| Crystal | Space group | Theory | Remark | Result |
|---|---|---|---|---|
| RbLi2Au4 | P4/mmm | r²SCAN | - | volume of the conventional unit cell 148.8 Å³; number of formula units Z 1; volume per atom 21.25 Å³ |
| Co₄MnY | F4̄3m | HSE06 | - | cell volume (Z = 4) 351.9 Å³ |
| Pd₁₃Te₂ | P1̄ | r²SCAN | - | unit-cell volume 237.8 Å³; number of formula units Z 1 |
| Hf3SSe5 | Cm | PBE+D3(BJ) | - | unit cell volume (18 atoms) 430.2 Å³ |
| Ga₄NP₃ | Pmm2 | LDA | - | unit cell volume 138.3 Å³; number of atoms in the cell 8 |
| ZnHfMg | P4/nmm | r²SCAN | - | cell volume 114.8 Å³; number of formula units Z 2; volume per atom 19.14 Å³ |
| Ga₂BaSiS₆ | P1 | r²SCAN | - | unit cell volume (10 atoms) 232.5 Å³ |
| MoPd2 | R-3m | BLYP | - | cell volume (hexagonal axes) 146.2 Å³; number of atoms in the cell 9 |
| rock-salt TlBr | Fm3̄m | MACE-MPA-0 (machine-learned potential) | - | unit-cell volume 310.5 Å³; number of atoms in the cell 8 |
| famatinite Cu₃SbS₄ | - | r²SCAN | - | cell volume V (16 atoms) 309.9 Å³; volume per atom 19.37 Å³ |
| Cs2NaYCl6 | Fm-3m | PBEsol | - | volume of the conventional unit cell (40 atoms) 1208 Å³ |
| Cu₂Zr₈InMg | I4/mmm | MACE-MPA-0 (machine-learned potential) | - | unit cell volume 505.9 Å³; number of formula units Z 2 |
| PbSc₂ | P4/nmm | PET-MAD-S 1.6 (machine-learned potential) | - | cell volume 146.9 Å³; number of atoms in the cell 6 |
| GaAuS₂ | P6̄m2 | PBE+D3(BJ) | doubtful | unit-cell volume 185.2 Å³; number of atoms in the cell 8 |
| TaTiBa₂O₆ | P4/mmm | PBE | - | cell volume V (Z = 1) 135.7 Å³ |
| ZrBe₃S₄ | P3m1 | r²SCAN | - | volume of the unit cell (Z = 1) 123.2 Å³; volume per atom 15.40 Å³ |
| cubic CdF₂ | - | r²SCAN+D3(BJ) | - | unit cell volume 153.8 Å³; number of atoms in the cell 12 |
| La₄GeSe₃ | Pm3̄m | r²SCAN+rVV10 | - | conventional cell volume (Z = 1) 229.8 Å³ |
| Fe2P-type Pt₂Ge | - | PBE | - | unit-cell volume 142.8 Å³; number of formula units Z 3 |
| HgAsP | C2 | PBEsol | - | volume of the conventional unit cell (12 atoms) 256.1 Å³ |
| HgBeMg₂S₄ | R3m | PET-OMat-S (machine-learned potential) | - | cell volume (hexagonal axes) 1045 Å³; number of formula units Z 6 |
| W₁₂ZrSc₇O₄₈ | P1 | r²SCAN | - | cell volume 1261 Å³; number of formula units Z 1 |
| hexagonal WN | P6̄m2 | PET-OMAD-S (machine-learned potential) | - | unit cell volume 20.21 Å³; number of atoms in the cell 2 |
| PbZrHf₂ | Cmcm | r²SCAN | - | volume of the unit cell (Z = 4) 358.6 Å³ |